DFT results

formula & symmetry & theory & result \\
\hline
monoclinic Na₃BiO₄ & #13 & r2SCAN meta-GGA & conventional cell volume 207.2 Å³; number of formula units Z 2 \\
In2O3 & P63/mmc & GGA-PBEsol & conventional cell volume (10 atoms) 134.6 Å³ \\
monoclinic Pt₃IrGe₂Si₂ & #6 & PET-MAD-S 1.6 (machine-learned potential) & conventional cell volume (Z = 1) 124.3 Å³ \\
tetragonal Zn₂InP₂ & #139 & HSE06 hybrid DFT & conventional cell volume (10 atoms) 199.0 Å³ \\
C12H10N4O2 & C2/c & r2SCAN+rVV10 & conventional cell volume 1030 Å³; number of formula units Z 4 \\
cubic HfS & #216 & r2SCAN meta-GGA & conventional cell volume (8 atoms) 180.6 Å³; volume per atom 22.57 Å³ \\
orthorhombic HfZr₃N₄ & #65 & r2SCAN meta-GGA & conventional cell volume 190.9 Å³; number of formula units Z 2 \\
triclinic GaTaO₄ & #1 & PET-MAD-S 1.6+D3(BJ) (machine-learned potential) & conventional cell volume (Z = 4) 300.2 Å³; volume per atom 12.51 Å³ \\
CdSn3O4 & Pm-3m & revPBE & conventional cell volume 130.8 Å³; number of formula units Z 1; volume per atom 16.35 Å³ \\
tetragonal Ag₄SF₂ & #139 & DFT-LDA & conventional cell volume 246.8 Å³; number of atoms in the cell 14; volume per atom 17.63 Å³ \\
Mg2Cu2SiGeO8 & Imm2 & MACE-MPA-0 (machine-learned potential) & conventional cell volume 287.0 Å³; number of formula units Z 2; volume per atom 10.25 Å³ \\
rhombohedral NbWC & #160 & r2SCAN meta-GGA & conventional cell volume (hexagonal axes, Z = 3) 119.0 Å³ \\